First-principles data

IrN2 (P21/c), interstitial F
functional: r²SCAN
remark: may include the filling of a band
binding energy of a single interstitial F atom: -3.88 eV